Computed values

With HISS, we obtain for rhombohedral Au3 In2 Sb5 (space group R3m) a unit cell volume (hexagonal axes) of 925.8 Å³ and a number of atoms in the cell of 30.
Calculations on orthorhombic Ge1 O8 Sn3 (space group Cmmm) with GGA-PBEsol yield a unit cell volume of 275.6 Å³ and a number of formula units Z of 2.
With r²SCAN+SOC, we obtain for tetragonal Au2 Ge1 Se4 Zn1 (space group I-42m) a unit cell volume of 391.9 Å³, a number of formula units Z of 2 and a volume per atom of 24.49 Å³.
Calculations on monoclinic Mg3 Ni1 Y1 (space group P2_1/m) with r²SCAN yield a unit cell volume (10 atoms) of 212.1 Å³ and a volume per atom of 21.21 Å³.
With SevenNet-0 (machine-learned potential), we obtain for orthorhombic Hf1 Sn4 V4 Zr3 (space group Amm2) (remark: doubtful: it relaxed to a cell whose proportions differ from the given one's by over 8%) a unit cell volume of 490.5 Å³ and a number of formula units Z of 2.
With r²SCAN, we obtain for monoclinic Cd2 Hg1 Mg1 Te4 (space group Pm) a unit cell volume (8 atoms) of 279.5 Å³.
Calculations on orthorhombic Pd1 Y1 Zn2 (space group Cmcm) with r²SCAN yield a unit cell volume (16 atoms) of 290.1 Å³.
With r²SCAN, we obtain for rhombohedral Co2 Ga4 Mn1 (space group R-3m) a unit cell volume (hexagonal axes, 21 atoms) of 279.5 Å³.
With PET-MAD-S 1.6+D3(BJ) (machine-learned potential), we obtain for orthorhombic Cs2 Li1 Sb1 (space group Cmcm) a unit cell volume (16 atoms) of 674.8 Å³.
Calculations on tetragonal Be1 Li1 P1 (space group P4/nmm) with r²SCAN+rVV10 yield a unit cell volume (Z = 2) of 77.64 Å³ and a volume per atom of 12.94 Å³.
Calculations on tetragonal Co2 Cu1 Mo1 (space group I4/mmm) with GGA-PBEsol yield a unit cell volume of 91.95 Å³ and a number of formula units Z of 2.
With GGA-PBEsol, we obtain for tetragonal Cd1 O4 Sn2 Zn1 (space group P4/mmm) a unit cell volume of 110.4 Å³, a number of atoms in the cell of 8 and a volume per atom of 13.80 Å³.
With HSE06, we obtain for tetragonal C6 La3 Ni2 (space group I4/mmm) a unit cell volume (Z = 2) of 329.6 Å³ and a volume per atom of 14.98 Å³.
Calculations on trigonal Al3 Cu1 Ni2 (space group P-3m1) with TM yield a unit cell volume (6 atoms) of 71.82 Å³.
Calculations on tetragonal In1 N2 Sc1 (space group P4/mmm) with GGA-PBEsol yield a unit cell volume (4 atoms) of 47.50 Å³ and a volume per atom of 11.88 Å³.
With LDA, we obtain for trigonal Bi1 La1 Mn2 Sb1 (space group P3m1) a unit cell volume of 122.1 Å³, a number of formula units Z of 1 and a volume per atom of 24.42 Å³.
With GGA-PBE, we obtain for rhombohedral Ba3 S8 V2 (space group R-3m) a unit cell volume (hexagonal axes) of 1037 Å³, a number of formula units Z of 3 and a volume per atom of 26.58 Å³.
Calculations on trigonal Br2 Mg2 Se1 (space group P-3m1) with rev-vdW-DF2 yield a unit cell volume of 121.1 Å³, a number of formula units Z of 1 and a volume per atom of 24.21 Å³.
With r²SCAN, we obtain for tetragonal Co1 Ge1 Mn1 (space group I4mm) (remark: doubtful: it relaxed to a cell whose proportions differ from the given one's by over 8%) a unit cell volume of 79.18 Å³, a number of atoms in the cell of 6 and a volume per atom of 13.20 Å³.
With r²SCAN+U, we obtain for tetragonal Cr1 O5 V1 (space group P4/n) a unit cell volume of 170.5 Å³ and a number of atoms in the cell of 14.
Calculations on hexagonal Ir2 Ni1 Ti3 Zn3 (space group P-62m) with r²SCAN yield a unit cell volume of 129.4 Å³ and a number of formula units Z of 1.
Calculations on orthorhombic Cu1 Nb16 Pt1 (space group Cmmm) with GGA-PBEsol yield a unit cell volume of 613.8 Å³ and a number of formula units Z of 2.
Calculations on cubic B1 Ir3 Lu1 (space group Pm-3m) with SCAN yield a unit cell volume (Z = 1) of 70.80 Å³.
Calculations on Ca3NiAu (space group C2/m) with r²SCAN yield a unit cell volume of 528.0 Å³ and a number of formula units Z of 4.
With PET-MAD-S 1.6 (machine-learned potential), we obtain for monoclinic Ge3 Si1 Ti2 (space group P2/c) a unit cell volume of 184.2 Å³, a number of formula units Z of 2 and a volume per atom of 15.35 Å³.
With r²SCAN, we obtain for tetragonal Fe1 Ga8 Y2 (space group P4/mmm) a unit cell volume of 198.3 Å³ and a number of formula units Z of 1.
Calculations on triclinic Al4 As7 Ga3 In1 Sb1 (space group P1) with GGA-PBEsol yield a unit cell volume of 387.6 Å³ and a number of formula units Z of 1.
With GGA-PBEsol, we obtain for Al6N5P (space group P3m1) a unit cell volume (Z = 1) of 141.0 Å³.
Calculations on monoclinic In1 K1 P2 S7 (space group C2) with GGA-PBEsol yield a unit cell volume of 544.1 Å³, a number of atoms in the cell of 22 and a volume per atom of 24.73 Å³.
Calculations on cubic In1 Ir1 Li2 (space group F-43m) with GGA-PBEsol yield a unit cell volume (16 atoms) of 241.9 Å³.
Calculations on rhombohedral Cd2 Ru1 Zn3 (space group R-3m) with HSE06 yield a unit cell volume (hexagonal axes, Z = 3) of 294.8 Å³.
With GGA-PBEsol, we obtain for hexagonal B1 Ni4 Y1 (space group P6/mmm) a unit cell volume (Z = 2) of 143.6 Å³.